First-principles data

| compound | symmetry | system | functional | result |
|---|---|---|---|---|
| Ag2Sb2MnSe6 | C2 | C2 order with 44% unlike pairs | r2SCAN | formation energy -0.3 eV per atom |
| RbFeTeO6 | P312 | - | r2SCAN+U | magnetisation 0.25 T |
| BaMg2Sb2(10-11) on Te2SO7(010) | - | - | r2SCAN+rVV10 | work of separation 0.295 J/m²; shortest distance across 2.05 Å; interface dipole -1.03 eV |
| NbW8 | I4/mmm | +3% biaxial strain in the (001) plane, other dimensions held | r2SCAN | mean distance to the nearest neighbour 2.788 Å; shortest distance from W to its first shell of neighbours 2.761 Å; longest distance from W to its first shell of neighbours 2.840 Å |